Calculated properties

* C28H18N2O2 (P21/c, no. 14): MACE-MPA-0+D3(BJ) (machine-learned potential) (remark: doubtful: it relaxed to a cell whose proportions differ from the given one's by over 8%) cell volume V (100 atoms) 989.9 Å³, volume per atom 9.899 Å³
* Co3Tc3BP2 (P-62m, no. 189): DFT-PBE cell volume V 100.9 Å³, number of atoms in the cell 9, volume per atom 11.21 Å³
* GaPt3Zr5 (P63/mcm, no. 193): DFT (r2SCAN) unit cell volume 347.0 Å³, number of formula units Z 2, volume per atom 19.28 Å³
* Al2CaGe2 (P-3m1, no. 164): DFT-PBEsol conventional cell volume 105.8 Å³, number of formula units Z 1
* W4Se7S (Cm, no. 8): PET-OMat-S+D3(BJ) (machine-learned potential) unit-cell volume 472.7 Å³, number of atoms in the cell 24
* Sn2Ni2FeTi2 (I-42d, no. 122): DFT-PBE unit cell volume 443.0 Å³, number of atoms in the cell 28
* Cd4Zn3S5Te2 (R3m): Stillinger-Weber (force field) unit cell volume (hexagonal axes, 42 atoms) 1039 Å³
* GaAuSe2 (I-42d, no. 122): optB88-vdW conventional cell volume (16 atoms) 412.4 Å³
* Sn4Rh6YLa (P6/mmm, no. 191): DFT-PBE conventional cell volume (12 atoms) 241.5 Å³
* Rh2NaP2 (I4/mmm, no. 139): DFT (r2SCAN) volume of the unit cell 152.9 Å³, number of atoms in the cell 10
* PtCo3Si4 (R3, no. 146): SevenNet-0 (machine-learned potential) unit cell volume (hexagonal axes) 285.5 Å³, number of atoms in the cell 24, volume per atom 11.90 Å³
* AlAuTa (P4/nmm, no. 129): DFT (r2SCAN) cell volume V 102.4 Å³, number of formula units Z 2
* Al3Ir2 (I4/mmm, no. 139): BEEF-vdW volume of the unit cell 142.5 Å³, number of atoms in the cell 10
* Sn2AuAg (P4/mmm, no. 123): SCAN+rVV10 unit-cell volume (Z = 1) 84.62 Å³
* AuSbTe (C2/c, no. 15): r2SCAN+rVV10 unit cell volume 652.3 Å³, number of atoms in the cell 24, volume per atom 27.18 Å³
* Al5Ir5Os5Ti2ZrHf2 (I-4m2, no. 119): DFT (r2SCAN) unit cell volume 596.0 Å³, number of atoms in the cell 40
* BiPtRb (C2/m, no. 12): r2SCAN+rVV10 volume of the unit cell 378.5 Å³, number of atoms in the cell 12
* Pt2B (Pnnm, no. 58): HISS volume of the conventional unit cell 77.01 Å³, number of formula units Z 2, volume per atom 12.84 Å³
* Co3Hf3Ge2Si (P-62m, no. 189): DFT-PBEsol unit-cell volume (9 atoms) 129.6 Å³, volume per atom 14.40 Å³
* BaN6 (P21/m, no. 11): hybrid DFT (HSE06) conventional cell volume (14 atoms) 231.0 Å³
* TaTiWMo5 (I4mm): optPBE-vdW conventional cell volume 259.0 Å³, number of atoms in the cell 16, volume per atom 16.18 Å³
* Hf2BiLiO6 (R3, no. 146): SevenNet-l3i5 (machine-learned potential) unit-cell volume (hexagonal axes) 397.1 Å³, number of atoms in the cell 30
* Sn2GeSi5 (Cm, no. 8): GFN1-xTB (tight binding) volume of the unit cell 388.6 Å³, number of atoms in the cell 16, volume per atom 24.29 Å³
* CrNaSi2O6 (C2/c, no. 15): PBE+U unit cell volume 439.6 Å³, number of atoms in the cell 40, volume per atom 10.99 Å³
* Cu2RbSi (P-6m2, no. 187): DFT-PBE conventional cell volume (Z = 1) 96.92 Å³, volume per atom 24.23 Å³
* CaNi5 (P63mc): DFT (r2SCAN) volume of the conventional unit cell (Z = 2) 156.6 Å³
* GaAl4Sb5 (I-4m2): DFT (r2SCAN) conventional cell volume 588.5 Å³, number of formula units Z 2
* CaBaS2 (R-3m, no. 166): DFT-PBEsol cell volume V (hexagonal axes) 322.0 Å³, number of formula units Z 3
* Mg (Cmcm, no. 63): MACE-MPA-0 (machine-learned potential) unit cell volume (4 atoms) 91.02 Å³
* w-BN (P63mc): revPBE cell volume 23.90 Å³, number of atoms in the cell 4, volume per atom 5.974 Å³
* Cd2ZnBeSeTe3 (Amm2, no. 38): DFT-PBEsol conventional cell volume (16 atoms) 444.5 Å³
* FeMo3Nb6 (P21/m, no. 11): DFT (r2SCAN) cell volume V 331.6 Å³, number of atoms in the cell 20